Simulation summary

When rhombohedral V2ZnN (space group R-3m) is calculated with r²SCAN, the unit-cell volume (hexagonal axes, 12 atoms) is 138.1 Å³.
We ran PET-OMAD-S (machine-learned potential) on K4ZnBiSb (space group R3m) and found that its unit-cell volume (hexagonal axes, 21 atoms) is 889.9 Å³ and its volume per atom is 42.38 Å³.
We ran r²SCAN on tetragonal K5Fe8Te10 (space group I4/m) and found that its unit-cell volume is 1310 Å³ and its number of atoms in the cell is 46.
We ran PET-OMAD-S+D3(BJ) (machine-learned potential) on rhombohedral Y3Sc2N5 (space group R-3m) and found that its unit-cell volume (hexagonal axes) is 381.1 Å³ and its number of atoms in the cell is 30.
We ran HSE on triclinic La3ThW6O24 (space group P1) and found that its unit-cell volume is 1025 Å³, its number of formula units Z is 2 and its volume per atom is 15.07 Å³.
When alpha-quartz SiO2 (space group P3221) is calculated with GGA-PBEsol, the unit-cell volume is 115.0 Å³ and the number of formula units Z is 3.
We ran GGA-PBEsol on LiCuO2 (space group C2/m) and found that its unit-cell volume (8 atoms) is 74.43 Å³.
We ran PET-OMAD-S+D3(BJ) (machine-learned potential) on BaAgBiS3 (space group P21/m) and found that its unit-cell volume is 289.4 Å³ and its number of formula units Z is 2.
We ran SevenNet-0+D3(BJ) (machine-learned potential) on rhombohedral BiIn3O6 (space group R3) and found that its unit-cell volume (hexagonal axes) is 414.3 Å³, its number of formula units Z is 3 and its volume per atom is 13.81 Å³.
When cubic Ta3NbCo8Al4 (space group Pm-3m) is calculated with MACE-MPA-0 (machine-learned potential), the unit-cell volume is 206.9 Å³ and the number of formula units Z is 1.
We ran SevenNet-0 (machine-learned potential) on rhombohedral SrNiSi2 (space group R3m) and found that its unit-cell volume (hexagonal axes) is 232.1 Å³ and its number of atoms in the cell is 12.
We ran HSE on rhombohedral La3Sc2Si3O9N3 (space group R-3c) and found that its unit-cell volume (hexagonal axes, Z = 12) is 3014 Å³ and its volume per atom is 12.56 Å³.
We ran r²SCAN on hexagonal Na2Fe3Ni9As7 (space group P-6) and found that its unit-cell volume is 287.1 Å³, its number of atoms in the cell is 21 and its volume per atom is 13.67 Å³.
When orthorhombic RbSb3O4Cl2 (space group Amm2) is calculated with r²SCAN, the unit-cell volume is 394.8 Å³ and the number of formula units Z is 2.
When rhombohedral cadmium phosphorus triselenide (space group R-3) is calculated with r2SCAN+D4, the unit-cell volume (hexagonal axes) is 751.8 Å³ and the number of atoms in the cell is 30.
We ran GGA-PBE on L12 TiPt3 (space group Pm-3m) and found that its unit-cell volume is 61.52 Å³ and its number of formula units Z is 1.
We ran r²SCAN on Ba8Bi15TaO48 (space group P312) and found that its unit-cell volume (Z = 1) is 1253 Å³ and its volume per atom is 17.40 Å³.
We ran rev-vdW-DF2 on monoclinic Hf2VSe4Te2 (space group Cm) and found that its unit-cell volume (18 atoms) is 450.4 Å³ and its volume per atom is 25.02 Å³.
We ran DFT-LDA on rock-salt zirconium(III) nitride (space group Fm-3m) and found that its unit-cell volume (Z = 4) is 92.48 Å³.
When monoclinic Ti5VN6 (space group C2/m) is calculated with r²SCAN, the unit-cell volume is 225.8 Å³ and the number of formula units Z is 2.
We ran HSEsol on orthorhombic Zn2SSe (space group Pmn21) and found that its unit-cell volume is 165.8 Å³ and its number of atoms in the cell is 8.
When rhombohedral BaPb3SnS5 (space group R3m) is calculated with r2SCAN+rVV10, the unit-cell volume (hexagonal axes) is 813.0 Å³ and the number of atoms in the cell is 30.
We ran r²SCAN on monoclinic V2NiH6 (space group C2/m) and found that its unit-cell volume is 112.7 Å³, its number of atoms in the cell is 18 and its volume per atom is 6.260 Å³.
When monoclinic ZnTeSe4 (space group P2/c) is calculated with PET-OMAD-S (machine-learned potential), the unit-cell volume (12 atoms) is 320.8 Å³.
We ran r²SCAN on Mo2Co3Al (space group P4/mmm) and found that its unit-cell volume is 73.16 Å³, its number of formula units Z is 1 and its volume per atom is 12.19 Å³.
We ran optPBE-vdW on cubic Nb6PdAu (space group Pm-3) and found that its unit-cell volume (Z = 1) is 142.5 Å³ and its volume per atom is 17.81 Å³.
We ran r²SCAN on monoclinic PdPtIn (space group P21/m) and found that its unit-cell volume is 99.84 Å³ and its number of formula units Z is 2.
We ran HSE on orthorhombic Cr6ThO8 (space group Cmmm) and found that its unit-cell volume (30 atoms) is 374.7 Å³ and its volume per atom is 12.49 Å³.
We ran r²SCAN on trigonal Au2Zn3 (space group P-3m1) and found that its unit-cell volume (5 atoms) is 85.88 Å³ and its volume per atom is 17.18 Å³.
We ran r²SCAN on Be2AlSi2O7F (space group P312) and found that its unit-cell volume is 122.6 Å³ and its number of formula units Z is 1.
When Mg2WMoO8 (space group C2) is calculated with PET-OMat-S (machine-learned potential), the unit-cell volume is 322.2 Å³ and the number of formula units Z is 2.
We ran r²SCAN on orthorhombic Co5Ni7 (space group Cmmm) and found that its unit-cell volume (24 atoms) is 253.7 Å³.